[r²SCAN] Ti3Cu4Ga4 (Immm): bulk elastic modulus = 134 GPa
[r²SCAN+rVV10] Ga9As8N (P1), (1-11) surface (remark: may be polar): surface formation energy = 1.00 J/m²
[r²SCAN] Ba2Pd4AlSn (P-3m1): formation energy from the elements = -0.72 eV per atom
[r²SCAN+rVV10] AlTa4Te6Se2 (Imm2): electron effective mass me* along the a direction = 0.86 m_0, effective electron mass in the b direction = 1.0 m_0, electron effective mass along the c axis = 1.3 m_0
[PET-MAD-S 1.6 (machine-learned potential)] Mg3CuZn2 (P4/mmm) (remark: doubtful: it relaxed to a cell whose proportions differ from the given one's by over 8%): elastic stiffness c44 = 61.91 GPa, isotropic Poisson ratio (VRH) = 0.280
[r²SCAN] Zr2Fe3Ge (P63/mmc), 3d core orbital of germanium, reference: germanium, in space group 227: core-electron binding energy (CEBE) measured from the Fermi level = 28.49 eV, XPS binding energy shift = -0.87 eV, initial-state shift = -0.62 eV, final-state contribution to the CLS = -0.25 eV
[r²SCAN+rVV10] NaCl-type TbTe(100)/orthorhombic Cr3C2(001) stack: work per unit area to separate the interface into two free surfaces = 2.11 J/m², minimum distance across the interface d_min = 2.58 angstrom, work function difference (TbTe minus Cr3C2) = -1.48 eV
[r²SCAN+rVV10 shifted to the HSE06 gap] RbTlBiBr6 (P312): theoretical onset energy in excess of the band gap Eg = 0.15 eV, direct absorption edge (α = 10 μm⁻¹) = 0.87 eV, direct absorption coefficient at 589 nm = 0.22 per μm, maximum theoretical PV efficiency for a 0.5-micrometer-thick absorber (direct absorption only) = 6.0 %
[r²SCAN+rVV10] α-Ta(110)/cubic In2O3(110) stack (remark: this method failed a lab check: work of separation): work per unit area to separate the interface into two free surfaces = 3.91 J/m²
[r²SCAN] Ca3Cu2Zn2Si4 (Immm): mean imaginary part of the interband dielectric function from 800 to 2500 nm = 17
[GFN1-xTB (tight binding)] Ga2AlBP4 (P3m1), +1.5% biaxial strain in the (10-10) plane: minimum optical phonon frequency ω_min at the Γ point (imaginary modes negative) = 64.40 cm^-1
[r²SCAN with HSE06 band edges] CuPN2 (I-42d), Ca_{Cu} center, in equilibrium with the phases into which the crystal would decompose: formation energy for EF in the middle of the band gap = 3.07 eV
[r²SCAN] IrZn (C2/m): optical reflectivity R at 450 nm = 59 %, optical reflectivity R at 550 nm = 56 %, optical reflectivity R at 633 nm = 56 %, optical reflectivity R at 650 nm = 56 %
[r²SCAN] Sc4ZrNi2Bi (I4/mcm): DOS at EF = 0.77 per eV per atom
[MACE-MPA-0 (machine-learned potential)] BaY2Se3 (P-3m1), on the lattice of BaLa2Se3 (remark: without LO-TO splitting): highest optical phonon frequency at Γ = 150 cm^-1
[GGA-PBEsol] Li2LaBiTe4 (P2/m): low-frequency dielectric constant = 49.9
[r²SCAN] Zr4AlC3 (P63/mmc), (10-10) slab, terminated by Al (out of Zr2AlC2) over 2 Zr (out of Zr4C2), 2 C (out of Zr2AlC2), Zr2Al (out of Zr2AlC2), Zr2C2 (out of Zr4C2), Zr2C2 (out of Zr2AlC2) and Zr2AlC2: surface formation energy = 1.91 J/m²
[r²SCAN+rVV10] platinum(V) fluoride (C2/c): electron effective mass along the c axis = 25 m_0, effective electron mass in the b direction = 27 m_0
[r²SCAN] La4In2S (C2/m): 5d-projected electron count per La site in the occupied bands = 2.0, occupied La 5d band center relative to the Fermi level = -1.62 eV, 4f-projected electron count per La site in the occupied bands = 0.1, occupied La 4f band center relative to the Fermi level = -1.46 eV, 5s-projected electron count per In site in the occupied bands = 1.2, occupied In 5s band center relative to the Fermi level = -5.17 eV
[r²SCAN+rVV10] defect chalcopyrite ZnIn2Te4(100)/cubic AlSb(100) stack: minimum distance across the interface d_min = 2.63 angstrom
[HISS] Pt3NiCuAl3 (R3): density of states within about 0.4 eV of the Fermi energy = 0.326 states/eV per atom
[r²SCAN] TaO2 (P21/c), (11-1) surface, ending in O over O and Ta: scalar surface stress ½ Tr f (positive if tensile) = -0.3 N/m
[r²SCAN] Ba2MgSeO6 (Fm-3m), at 600 K: wavenumber below which modes carry 50% of the heat in a polycrystal with 100 nm grains = 80 cm^-1, wavenumber below which modes carry 90% of the heat in a polycrystal with 100 nm grains = 227 cm^-1
[r²SCANh] V2Mo2O11 (P1): theoretical smallest direct band-gap energy Eg,dir = 2.51 eV, crystallographic density Dx = 3.97 g/cm^3, energy relative to competing phases = 21 meV per atom